Computed values

Q: What does r²SCAN+rVV10 give for trigonal Cs2MgNiCl6 (P-3m1, no. 164)?
A: The density is 3.52 g/cm³, the energy above competing phases is -1 meV/atom and the cohesive energy is 3.64 eV/atom.

Q: What does PBE give for NaCl-type ytterbium monosulfide?
A: The static dielectric constant is 12.0.
Experimentally, it has a static permittivity of 9.6 (77 K).

Q: What does HSE06 give for orthorhombic tellurium dioxide (Fdd2, no. 43)?
A: The formation energy is -0.92 eV/atom.
Measurements on TeO2 (P41212) find a formation enthalpy of -77.3 kcal/mol, or -1.12 eV/atom (298 K).

Task: estimate the PBEsol result for InBr (Cmcm) (remark: without LO-TO splitting).
Answer: highest zone-center phonon 98 cm-1

Q: What does r2SCAN give for Ac2CdO4 (Cmce)?
A: The magnetic moment is 0.00 μB/atom.

Q: What does r2SCAN give for CaYFeTe4 (Pmm2)?
A: The largest atomic moment is 3.47 μB, the magnetisation is 0.00 T, the size of the spin polarisation at Fermi level is 0.0 % and the lead of parallel spins over the best other order is -317 meV per magnetic atom.

Q: What does PET-OMAD-S (machine-learned potential) give for a sheet of Al2NCl (isotropic in-plane strain of +3%)?
A: The energy relative to the unstrained cell is 11.25 meV/atom and the mean in-plane stress, positive in tension is 1.544 N/m.

Q: What does MACE-MPA-0+D3(BJ) (machine-learned potential) give for a sheet of monoclinic Ga4TeSeS2 (Cm, no. 8) (2 layers thick)?
A: The cleavage energy is 0.33 J/m2.